First-principles data

We ran DFT (r2SCAN) on NpP₂IO₈ in P1̄, No. 2 and found that its shortest P–O bond length is 1.52 Å, its shortest Np–O bond length is 2.12 Å and its shortest I–O bond length is 2.14 Å.